Compound, Space group, Method, Result
Sc-Zr-Ru-Ga compound ScZrRuGa, P4mm, GGA-PBEsol, unit cell volume 69.30 Å³; number of formula units Z 1
cobalt nickel silicide (CoNiSi₄), R-3m, GGA-PBEsol, "unit cell volume (hexagonal axes, Z = 3) 227.6 Å³; volume per atom 12.64 Å³"
lutetium nickel silicide (LuNi₂Si), Cmcm, r2SCAN meta-GGA, volume of the conventional unit cell (16 atoms) 231.5 Å³; volume per atom 14.47 Å³
ZrAl2, P6/mmm, PET-OMat-S (machine-learned potential), volume of the conventional unit cell (3 atoms) 54.58 Å³
barium strontium oxide (BaSrO₂), P4/mmm, r2SCAN meta-GGA, unit-cell volume 77.50 Å³; number of formula units Z 1
LuIn₂Te₂S₂, Cm, HSE06 hybrid DFT, unit cell volume 397.2 Å³; number of formula units Z 2
Hg₂OS, Cm, HSE06 hybrid DFT, unit cell volume 340.1 Å³; number of formula units Z 4
sodium cerium actinium sulfide (Na₃Ce₂AcS₆), C2/m, r²SCAN+rVV10, cell volume 607.4 Å³; number of atoms in the cell 24